First-principles data

Mg3Cd3SSe5 in P3m1, no. 156 was studied in GGA-PBEsol, where its unit cell volume equals 318.8 Å³, its number of atoms in the cell equals 12 and its volume per atom equals 26.57 Å³.

Within r²SCAN, Ce3Ni13B2 in P6/mmm is found to have a cell volume V of 228.8 Å³, a number of formula units Z of 1 and a volume per atom of 12.71 Å³.

Within r2SCAN+rVV10, NiCuAuSe in Pm, no. 6 is found to have a unit cell volume of 240.6 Å³, a number of atoms in the cell of 16 and a volume per atom of 15.04 Å³.

Ti3AlC2 in P63/mmc was studied in r²SCAN, where its cell volume (12 atoms) equals 152.3 Å³ and its volume per atom equals 12.69 Å³.

BaSiTeO6 in P312 was studied in HSE06, where its conventional cell volume (Z = 1) equals 124.9 Å³.

CaMn2O4 marokite was studied in r2SCAN+U, where its unit cell volume equals 306.3 Å³ and its number of atoms in the cell equals 28.

Within LDA, BaCu2O2 in I41/amd, no. 141 is found to have a unit cell volume (20 atoms) of 311.9 Å³.

EuNiGeSi in Cmcm, no. 63 was studied in r²SCAN, where its conventional cell volume equals 284.8 Å³ and its number of atoms in the cell equals 16.